DFT results

r2SCAN+D3(BJ) run on Hf2VC (space group P63/mmc) finished: unit cell volume (Z = 2) = 126.5 Å³
DFT-r2SCAN run on CdZnOS (space group Pca21) finished: unit cell volume = 268.2 Å³, number of atoms in the cell = 16
DFT-r2SCAN run on Sc4BiSbSe2 (space group P2/m) finished: unit cell volume (Z = 1) = 185.7 Å³
DFT-r2SCAN run on LaAuIn2 (space group Cmcm) finished: unit cell volume (16 atoms) = 395.0 Å³, volume per atom = 24.69 Å³
MACE-MPA-0 (machine-learned potential) run on HfZrSi2O8 (space group P1) finished: unit cell volume = 269.9 Å³, number of formula units Z = 1
DFT-r2SCAN run on Hf2CN (space group R-3m) finished: unit cell volume (hexagonal axes) = 144.5 Å³, number of atoms in the cell = 12, volume per atom = 12.04 Å³
DFT-r2SCAN run on HgTa2O6 (space group Pbcn) finished: unit cell volume = 467.6 Å³, number of atoms in the cell = 36, volume per atom = 12.99 Å³
PET-MAD-S 1.6 (machine-learned potential) run on Zr3Ge3N8 (space group R3) finished: unit cell volume (hexagonal axes, 42 atoms) = 528.3 Å³, volume per atom = 12.58 Å³
MACE-MPA-0 (machine-learned potential) run on AgZn5 (space group Cmmm) finished: unit cell volume (12 atoms) = 183.0 Å³, volume per atom = 15.25 Å³
SOGGA run on Rb2Ag2HfTe4 (space group C2/m) finished: unit cell volume (18 atoms) = 540.4 Å³, volume per atom = 30.02 Å³
DFT-r2SCAN run on Sr3PdIn3Ge2 (space group P-62m) finished: unit cell volume (9 atoms) = 230.1 Å³, volume per atom = 25.57 Å³
DFT-r2SCAN run on MnAlSn (space group Pnma) finished: unit cell volume (Z = 4) = 183.4 Å³
DFT-r2SCAN run on CsZrBS4 (space group P21/m) finished: unit cell volume = 326.6 Å³, number of formula units Z = 2
AM05 run on KNa2N9 (space group C2/m) finished: unit cell volume = 408.6 Å³, number of formula units Z = 2
WC run on Pb2SrS3 (space group P-3m1) finished: unit cell volume (Z = 1) = 159.0 Å³, volume per atom = 26.51 Å³
r2SCANh run on Bi8Ge5SiO24 (space group I-4) finished: unit cell volume = 1155 Å³, number of formula units Z = 2, volume per atom = 15.20 Å³